Simulation summary

Within HSE06, Ag1 Au3 Te2 Y4 (space group Imm2, no. 44) is found to have a cell volume (20 atoms) of 535.1 Å³.

Mg2 Pt3 Sc2 (space group R-3m, no. 166) was studied in PBEsol, where its cell volume (hexagonal axes) equals 382.8 Å³, its number of atoms in the cell equals 21 and its volume per atom equals 18.23 Å³.

Within PBEsol, Cs1 F3 Li2 (space group I4/mmm, no. 139) is found to have a cell volume of 159.5 Å³, a number of formula units Z of 2 and a volume per atom of 13.29 Å³.

Within AM05, Ge2 Pb1 Si5 (space group I-42m, no. 121) is found to have a cell volume (16 atoms) of 366.3 Å³.

Th9O10Te8 (space group I4/mmm) was studied in r2SCAN+rVV10, where its cell volume equals 1135 Å³ and its number of formula units Z equals 2.

Within SevenNet-l3i5 (machine-learned potential), Al2 As1 P1 (space group Pmc21, no. 26) is found to have a cell volume of 176.3 Å³ and a number of formula units Z of 2.

Al1 F1 O4 Si1 Sr1 (space group C2/c, no. 15) was studied in r2SCAN, where its cell volume equals 365.8 Å³ and its number of atoms in the cell equals 32.

Within r2SCAN, Mg3Zn3S2Te2Se2 (space group Cm) is found to have a cell volume of 608.1 Å³ and a number of atoms in the cell of 24.

eta-W3Mn3C was studied in r2SCAN, where its cell volume equals 1429 Å³ and its number of formula units Z equals 16.

Within HSE06, arsenopyrite-type IrN2 is found to have a cell volume of 108.8 Å³, a number of atoms in the cell of 12 and a volume per atom of 9.065 Å³.

WZ GaAs was studied in PBE, where its cell volume (Z = 2) equals 95.93 Å³ and its volume per atom equals 23.98 Å³.

Ca2 Ir2 Mn1 (space group C2/c, no. 15) was studied in r2SCAN, where its cell volume equals 417.6 Å³, its number of atoms in the cell equals 20 and its volume per atom equals 20.88 Å³.

Al2 Cr1 Mo1 O6 (space group R3, no. 146) was studied in HSE06, where its cell volume (hexagonal axes, 30 atoms) equals 285.0 Å³ and its volume per atom equals 9.500 Å³.

KLuTe2 (space group R-3m) was studied in SevenNet-l3i5 (machine-learned potential), where its cell volume (hexagonal axes) equals 422.2 Å³ and its number of formula units Z equals 3.

Within HSE06, Hg1 Li2 Si1 Te4 (space group I-42m, no. 121) is found to have a cell volume (Z = 2) of 486.2 Å³.

Ni1 Ru2 (space group C2/m, no. 12) was studied in r2SCAN, where its cell volume equals 151.8 Å³ and its number of atoms in the cell equals 12.

Ni2 P2 Y1 (space group P4/nmm, no. 129) was studied in LDA, where its cell volume (10 atoms) equals 136.0 Å³.

B2 Fe2 Mn1 (space group P4/mbm, no. 127) was studied in LDA, where its cell volume equals 80.74 Å³ and its number of formula units Z equals 2.

Co1 O10 P2 Ti2 (space group P21/c, no. 14) was studied in r2SCAN+U, where its cell volume (Z = 2) equals 347.1 Å³.

Within r2SCAN+rVV10, Hf2 K1 Lu1 O6 (space group C2/m, no. 12) is found to have a cell volume (Z = 4) of 640.8 Å³.

Within LDA, S1 Se3 Zn4 (space group P-43m, no. 215) is found to have a cell volume of 167.2 Å³ and a number of formula units Z of 1.

Within LDA, Al5 P1 Sb4 (space group R3m, no. 160) is found to have a cell volume (hexagonal axes) of 798.2 Å³ and a number of formula units Z of 3.

C2 N4 O4 Te3 (space group C2/c, no. 15) was studied in r2SCAN+D3(BJ), where its cell volume equals 913.3 Å³ and its number of atoms in the cell equals 52.

Within PET-MAD-S 1.6 (machine-learned potential), AlIn5P6 (space group P31m) is found to have a cell volume (Z = 1) of 297.1 Å³.

Within CHGNet 0.3.0 (machine-learned potential), CsScMo2O8 (space group P-3m1) is found to have a cell volume (12 atoms) of 254.9 Å³.

double perovskite Cs2AgSbBr6 was studied in SevenNet-l3i5 (machine-learned potential), where its cell volume (40 atoms) equals 1467 Å³.

Within PBEsol, F6 Na1 Rb2 Rh1 (space group Fm-3m, no. 225) is found to have a cell volume (40 atoms) of 608.0 Å³.

Co1 Mn1 Si4 (space group P4/mmm, no. 123) was studied in r2SCAN, where its cell volume (Z = 1) equals 75.66 Å³.

Within PBEsol, O1 Sc2 (space group P-3m1, no. 164) is found to have a cell volume (3 atoms) of 45.67 Å³.

antifluorite Cu2Te was studied in r2SCAN+rVV10, where its cell volume (Z = 4) equals 225.1 Å³ and its volume per atom equals 18.76 Å³.

Within r2SCANh, Br1 Ca3 Cl2 P1 (space group P4/mmm, no. 123) is found to have a cell volume of 190.2 Å³, a number of formula units Z of 1 and a volume per atom of 27.17 Å³.

Within PBEsol, C1 Cs4 N4 Si1 (space group C2/m, no. 12) is found to have a cell volume of 510.6 Å³ and a number of formula units Z of 2.